{"compound": "orthorhombic Ag2In4BiSbTe4", "space_group": "C222", "method": "HSE06 hybrid DFT", "calculated energy band gap [eV]": 0.21}
{"compound": "ceria (CeO2)", "space_group": "Fm-3m", "measured": "band gap 3.2 eV (approximate value)", "method": "TASK", "calculated energy band gap [eV]": 2.41}